With PBEsol, we obtain for rhombohedral Ba2AgCu (R3m, no. 160) an elastic Debye temperature θD of 127.7 K.
With HSE06, we obtain for KAg2 (Imma) an elastic Debye temperature θD of 156.6 K.
Calculations on CdZr3O (Cmcm) (on the lattice of MgZr3O) with PBEsol yield an elastic Debye temperature θD of 354.8 K.
With HSE06, we obtain for ZrTiCu (Cmmm) an elastic Debye temperature θD of 380.3 K.